Computed values

- MgZnO2 (I-42d): r2SCAN meta-GGA net spin moment 0.00 μB/atom